Simulation summary

With Boltzmann equation in r²SCAN, we obtain for CuVF6 (P-1) (remark: without scattering by spins) a κ_ph anisotropy ratio (max/min, 300 K, r2SCAN-BTE) of 2.98, a r2SCAN BTE phonon thermal conductivity κ_ph in the direction of poorest heat conduction at 300 K of 2.04 W/m-K and a r2SCAN direction-averaged lattice thermal conductivity κ_L at 300 K of 4.1 W/m-K. Calculations on Mg2HgTe3 (Cc) with Boltzmann equation in r²SCAN+rVV10 yield a κ_ph anisotropy ratio (max/min, 300 K, r2SCAN-BTE) of 1.27, a r2SCAN BTE phonon thermal conductivity κ_ph in the direction of poorest heat conduction at 300 K of 1.01 W/m-K, a r2SCAN Boltzmann-equation mean phonon linewidth relative to frequency at 300 K of 2.85 %, an average κ_L at 300 K (BTE, r2SCAN) of 1.19 W/m-K and a r²SCAN+rVV10 κ_l,avg at T = 300 K and grain size d = 20 nm of 0.477 W/m-K.